DFT results

Task: estimate the Meep, on r²SCAN with the gap of HSE06 result for ordered In0.5Al0.5N (space group Pmc2_1).
Answer: efficiency of a flat lens's zone at 633 nm 47.8 %